With DFT (r2SCAN), we obtain for U2VIr3 (P63/mmc) (remark: the magnetic order is undecided) a site magnetic moment (max.) of 1.80 μB, a magnetization of 0.48 T, a magnitude of the spin polarisation P at the Fermi energy of 38 % and an energy of the lowest non-ferromagnetic order relative to the ferromagnetic state of 1.7 meV per magnetic atom.
Calculations on C15H12N2O (P21) with r2SCAN+rVV10 yield a d_NN(C–H) of 1.08 Å, a d_NN(C–O) of 1.22 Å, a d_NN(C–N) of 1.31 Å and a NN C–C separation of 1.38 Å.
With AMSET without the carriers' screening of phonons (r2SCAN's bands fitted to HSE06's, with spin-orbit coupling), we obtain for BiScS3 (Pnma) (temperature: 600, bands: hse06, carriers: holes, doping: 19) an AMSET thermopower at 600 K for 10¹⁹ cm⁻³ hole doping of 441 μV/K, a maximum p-type power factor at 600 K from AMSET of 4.2 μW/(cm K²), a doping-optimised p-type AMSET power factor along the most favourable axis at 600 K of 6.3 μW/(cm K²), a p-type power factor anisotropy at 600 K (AMSET, best-axis peak over worst-axis value at the same doping) of 3.0 and a maximum p-type thermoelectric figure of merit at 600 K (assumed κ_L) of 0.23.
Calculations on Cs2PuI5Cl (Cm, monoclinic) with r2SCAN+U yield an atomic volume of 46.5 A^3/atom.
Calculations on CaAs2O6 (P-31m, trigonal) with r2SCAN+rVV10 yield a net magnetic moment μ of 0.00 μB/atom.
Calculations on As8Te9 (R-3m, rhombohedral) with r2SCAN+rVV10 yield a G of 23.6 GPa, a tensile modulus of 58.7 GPa, a lateral contraction ratio ν of 0.25, a mass density of 6.28 g cm⁻³, a K of 33.9 GPa and an elastic anisotropy (universal index) of 1.9.
With r2SCAN+rVV10 with HSE06 band edges, we obtain for monolayer MoTeSe stacked on monolayer MoTe2 (remark: this method failed a lab check: barrier for holes) a valence band offset of the bottom layer with respect to the top layer of 0.617 eV.
Calculations on a missing O atom (v(O)) in Hf3GeO8 (P-43m, cubic) (site 4e at 0.7 0.7 0.7) with r2SCAN with HSE06 band edges (remark: further charges may be stable) yield a (0/2+) thermodynamic transition level above the valence band edge of 2.81 eV and a (0/2+) thermodynamic transition level below the conduction band edge of 3.30 eV.
With DFT (r2SCAN), we obtain for Ca2Ir4ZnGa3 (P-4m2) a modulus of the zinc nuclear quadrupole coupling e²Qq/h of 0.406 MHz and a highest Zn NQR frequency of 0.122 MHz.
With rev-vdW-DF2, we obtain for Ca2Al2S5 (P-3m1, trigonal) a K_0 of 43 GPa.
Calculations on Sc2TiInN (P4/mmm, tetragonal) with DFT (r2SCAN) yield a ρλ along the worst axis of 26.4 ×10⁻¹⁶ Ω m².
Calculations on Na2PuSe3 (C2/m) with r2SCAN+rVV10 yield a net magnetic moment μ of 0.00 μB/atom.